| Formula | Space group | Case | Method | Result |
|---|---|---|---|---|
| hexagonal LaRh3Pt2 | P6/mmm, #191 | - | r2SCAN meta-GGA | density of states at the Fermi level with spin-orbit coupling 0.77 per eV per atom; atomization energy per atom with SOC 5.55 eV per atom |
| tetragonal Cu3GaTe4 | I-42m, #121 | - | r2SCAN+rVV10 | modulus of elasticity in shear 15 GPa; Young's modulus of elasticity 41 GPa |
| Sc3InN4 | I4/mmm | (100) surface, 4.5 Å film | LAK | surface electron affinity 2.46 eV |
| CeCuSb2 | P4/nmm | - | r2SCAN meta-GGA | atomic volume 24.3 Å³ per atom |
| MgAgAu2 | Pmmn | - | r2SCAN meta-GGA | ε″ (interband, 0.5 eV) 54; ε″ (interband, 0.75 eV) 61; ε″ (interband, 1 eV) 35; ε″ (interband, 1.25 eV) 30; ε″ (interband, 1.5 eV) 16; ε″ (interband, 2 eV) 6.7 |
| hexagonal La2Pd6As3 | P-62m, #189 | - | r2SCAN meta-GGA | L* value 78; colour parameter a* -2; colour coordinate b* 5; CIELAB chroma C* 5 |
| monoclinic NaMnF4 | P2_1/c, #14 | (010) facet, F termination above F and NaMn | r2SCAN+U | local magnetic moment of the topmost Mn atoms 3.20 Bohr magnetons |
| Re(0001) on YTaO4(010) (M′-fergusonite structure) | - | - | r2SCAN+rVV10 with HSE06 band edges | electron barrier height 1.13 eV |
| orthorhombic LaS2 (lanthanum disulfide) | Pnma, #62 | (100) facet, S termination above LaS, from the bulk band edges | r2SCAN meta-GGA | surface electron affinity 4.39 eV |
| tetragonal Cr2Mn3 | I4/mmm, #139 | (215) facet | r2SCAN+rVV10 | surface energy 2.28 J m-2 |
| hexagonal IrGe2 | P6/mmm, #191 | - | r2SCAN meta-GGA | DOS near EF (about ±0.2 eV) 0.805 states/eV per atom; total energy with respect to the Fm-3m structure 905.3 meV/atom |
| monoclinic Pb3TiO5 | P2_1, #4 | - | r2SCAN+rVV10 | crystallographic density Dx 8.02 g/cm3; E_hull (compound itself excluded from the hull) 47 meV/atom; E_coh per atom 5.13 eV per atom |